1. tetragonal Pr2O2Te (praseodymium oxytelluride) (I4/mmm): PBE (remark: 4f moments left out) total magnetic moment 0.00 μB/formula unit
2. monoclinic MnCoPd2Ni6 (C2): r2SCAN (remark: another spin order may be lower) total magnetic moment 10.59 μB/formula unit
3. monoclinic Li2CoMn3O8 (C2/m): r2SCAN (remark: another spin order may be lower) total magnetic moment 10.00 μB/formula unit
4. monoclinic AgMgF5 (C2/c): r2SCANh total magnetic moment 0.00 μB/formula unit
5. PbFCl-type CaHCl (P4/nmm): r2SCAN total magnetic moment 0.00 μB/formula unit
6. orthorhombic MgZnAl4As4Te2 (Pmc21): r2SCAN total magnetic moment 0.00 μB/formula unit
7. tetragonal HfAl2Ge (I4/mmm): PBE total magnetic moment 0.00 μB/formula unit
8. tetragonal Hf5Te4 (I4/m): r2SCAN total magnetic moment 0.00 μB/formula unit
9. monoclinic CrS (chromous sulfide) (C2/c): vdW-DF-cx (remark: in its own antiferromagnetic order) total magnetic moment 0.00 μB/formula unit
10. monoclinic FeGe3Se2Te2 (Cm): LDA (remark: not the ground state) total magnetic moment 3.57 μB/formula unit
11. FeSn (P6/mmm): PBEsol total magnetic moment 1.7 μB/formula unit
12. Sr2ScAsO6 (P-3m1): r2SCAN total magnetic moment 0.00 μB/formula unit
13. hexagonal RaPtCu (P63/mmc): r2SCAN+rVV10 total magnetic moment 0.00 μB/formula unit
14. tetragonal Zr3FeRh2 (P4/mmm): PBEsol total magnetic moment 0.69 μB/formula unit
15. ScAlN2 (P63mc): HSE06 total magnetic moment 0.00 μB/formula unit
16. Li12Mn4SO11 (Amm2): PBEsol (remark: not the ground state) total magnetic moment 15.63 μB/formula unit